compound	symmetry	theory	net spin moment (with spin-orbit coupling) [μB per formula unit]
Fe3 Li4 O16 P4 Sb1	P1	r2SCAN+U	3.00